Y₄CoRh₃ in P4/mmm, #123
functional: r2SCAN
remark: metallic, and in good metals electrons carry most of the heat
Pugh's ratio B/G: 2.41
v_l: 4.61 km/s
shear wave velocity: 2.38 km/s
v_m: 2.67 km/s
Debye temperature θ_D: 293 K
amorphous limit of the lattice thermal conductivity: 0.71 W/(m K)

Fe₃TiO₆ in P1, #1
functional: r2SCAN+U
Pugh's ratio B/G: 2.58
v_l: 7.81 km/s
shear wave velocity: 3.95 km/s
v_m: 4.43 km/s
Debye temperature θ_D: 605 K
amorphous limit of the lattice thermal conductivity: 1.8 W/(m K)

Mg₅Pd₄Ga in P4/mmm, #123
functional: r2SCAN
remark: metallic, and in good metals electrons carry most of the heat
Pugh's ratio B/G: 3.20
v_l: 4.49 km/s
shear wave velocity: 2.11 km/s
v_m: 2.37 km/s
Debye temperature θ_D: 279 K
amorphous limit of the lattice thermal conductivity: 0.76 W/(m K)

Ag3AuTe2 in I4132
functional: r2SCAN
Pugh's ratio B/G: 3.99
v_l: 2.62 km/s
shear wave velocity: 1.13 km/s
v_m: 1.28 km/s
Debye temperature θ_D: 133 K
amorphous limit of the lattice thermal conductivity: 0.33 W/(m K)

BaAg₂SnTeSe₃ in P1, #1
functional: r2SCAN+rVV10
Pugh's ratio B/G: 2.37
v_l: 2.90 km/s
shear wave velocity: 1.50 km/s
v_m: 1.68 km/s
Debye temperature θ_D: 163 K
amorphous limit of the lattice thermal conductivity: 0.35 W/(m K)

AgMnOSe in P4/nmm
functional: r2SCAN
remark: metallic, and in good metals electrons carry most of the heat
Pugh's ratio B/G: 3.44
v_l: 4.27 km/s
shear wave velocity: 1.96 km/s
v_m: 2.20 km/s
Debye temperature θ_D: 246 K
amorphous limit of the lattice thermal conductivity: 0.64 W/(m K)

ScPd₅In₄ in P4/mmm, #123
functional: r2SCAN
remark: metallic, and in good metals electrons carry most of the heat
Pugh's ratio B/G: 3.66
v_l: 4.24 km/s
shear wave velocity: 1.90 km/s
v_m: 2.14 km/s
Debye temperature θ_D: 246 K
amorphous limit of the lattice thermal conductivity: 0.66 W/(m K)

Y2NiIn in P4/mmm
functional: r2SCAN
remark: metallic, and in good metals electrons carry most of the heat
Pugh's ratio B/G: 2.19
v_l: 4.29 km/s
shear wave velocity: 2.28 km/s
v_m: 2.55 km/s
Debye temperature θ_D: 268 K
amorphous limit of the lattice thermal conductivity: 0.61 W/(m K)